Simulation summary

| Crystal | Space group | Method | Pure quadrupole resonance frequency of Br-79 [MHz] |
|---|---|---|---|
| AuOBr | P2<sub>1</sub>/c, No. 14 | r2SCAN+D4 | 267.3 |